Simulation summary

cubic Sc7La in Fm-3m; r2SCAN; modulus of elasticity in shear: 27.0 GPa; Young's modulus E: 68.0 GPa; Poisson's coefficient ν: 0.26; crystallographic density Dx: 3.59 g/cm3; incompressibility K: 47.4 GPa; universal anisotropy index A^U: 1.8
orthorhombic CsHI in Immm; r2SCAN+rVV10; CBM effective mass: 0.82 m₀
orthorhombic RbGeCl3 in Amm2; WC; mh* (harmonic average over directions): 0.173 m₀
tetragonal IrRhNi in I4mm; r2SCAN; DOS at the Fermi level: 1.21 per eV per atom
tetragonal Al2Pt5Y in I4/mmm; r2SCAN; imaginary dielectric function ε2 (interband only) at 0.5 eV: 25; imaginary dielectric function ε2 (interband only) at 0.75 eV: 25; imaginary dielectric function ε2 (interband only) at 1 eV: 22; imaginary dielectric function ε2 (interband only) at 1.25 eV: 28; imaginary dielectric function ε2 (interband only) at 1.5 eV: 25; imaginary dielectric function ε2 (interband only) at 2 eV: 20
trigonal Rh12Y2Si7 in P-3; r2SCAN; magnetic moment: 0.00 μB per atom
trigonal ordered ZnS0.625Se0.25Te0.125 in P3m1, biaxial ε∥ = +1.5%, (0001) plane; PBEsol; volume: 21.4 Å3/atom
LiAmVF6 in P-31c; HSE06; maximum absolute local magnetic moment on Am (atomic-sphere integration): 5.55 μB; maximum absolute local magnetic moment on V (atomic-sphere integration): 2.17 μB
orthorhombic Sc2LiTe3 in Immm; r2SCAN+rVV10; enthalpy of formation: -1.36 eV/atom
rhombohedral ordered Cs0.5Rb0.5GaCl4 in R-3; r2SCAN+rVV10 shifted to the HSE06 gap; direct absorption edge (α = 1 μm⁻¹): 6.28 eV; calculated blueshift of the absorption onset from the bandgap: 0.06 eV; direct absorption edge (α = 10 μm⁻¹): 6.67 eV; coefficient of direct absorption for 589 nm light: 0.00 per μm; maximum theoretical PV efficiency for a 0.5-micrometer-thick absorber (direct absorption only): 0.0 %
kawazulite (Bi2Te2Se), scandium atom occupying a bismuth lattice site (Sc_{Bi}), 1/14 substitution; mBEEF (remark: doubtful: it includes the strain energy of another functional's geometry); substitutional energy: -3.28 eV
rhombohedral Ni3Co2 in R-3m; r2SCAN; enthalpy of formation: 0.01 eV/atom